r2SCAN+rVV10 run on LiCu2TaTe4 (space group I-42m) finished: exfoliation energy = 19.1 meV/Å²
r2SCAN run on SiF4 (space group I-43m) finished: density = 2.24 g/cm³, cohesive energy = 5.02 eV/atom; vs lab value: density = 2.18 g/cm³
HSE06 run on TiPtSi (space group F-43m) finished: calculated band gap = 1.71 eV
rev-vdW-DF2 run on BeICl (space group Cmmm) finished: volume = 27.5 Å³/atom
r2SCAN run on FeWCeB6 (space group Imm2, #44) finished: largest atomic moment = 1.69 μB, magnetisation = 0.00 T, size of the spin polarisation at Fermi level = 0.0 %, lead of parallel spins over the best other order = -9 meV per magnetic atom
PBE run on IrRhMn2 (space group I4/mmm, #139) finished: volume = 13.3 Å³/atom
HSE06 run on AlCu2BSe4 (space group I-4, #82) finished: formation energy = -0.51 eV/atom
PBEsol run on Ti2TaHfN4 (space group I-4m2, #119) finished: lowest optical phonon at the zone centre (negative if imaginary) = 146.4 cm⁻¹, resistivity from phonons at 300 K (in the basal plane) = 24.48 μΩ cm, resistivity from phonons at 300 K (along c) = 24.09 μΩ cm, electron-phonon coupling constant λ = 1.208, electrons' mean free path at 300 K = 2.486 nm